Calculated properties

1. B4CoHf [Pbam]: r2SCAN meta-GGA mean net atomic charge of Hf from Bader analysis 1.94 e, mean net atomic charge of Co from Bader analysis 0.25 e, mean net atomic charge of B from Bader analysis -0.55 e
2. PS4Sc4 [I4/m]: r2SCAN meta-GGA 3d-projected local density of states at the Fermi level per eV per scandium atom 0.52, 3p-projected local density of states at the Fermi level per eV per phosphorus atom 0.071, 3p-projected local density of states at the Fermi level per eV per sulfur atom 0.044